Calculated properties

crystal, symmetry, functional, remark, result
Fe3GaRh2O9, P63/mcm, r2SCAN+U, -, net magnetization μ₀M with unconstrained spin directions 0.00 T; net moment per magnetic atom from an unconstrained noncollinear calculation 0.00 Bohr magnetons
rhombohedral Au17Ba2, "R-3m, rhombohedral", DFT-r2SCAN, -, Re(ε) at 633 nm -11; imaginary part of the relative permittivity at 633 nm 12
Sc2CrN3, I4/mmm, MN15-L, not the ground state, total magnetic moment per atom 0.5 μB/atom
Nb3B2As, P63/mmc, DFT-r2SCAN, -, unscreened free-electron (Drude) plasma energy 3.31 eV; minimum unscreened plasma energy over polarizations 2.36 eV; lowest bulk plasmon energy 21.48 eV; αs (opaque sample) 46 %; T_lum (film thickness 10 nm) 22 %; width of the hyperbolic region 0.00 eV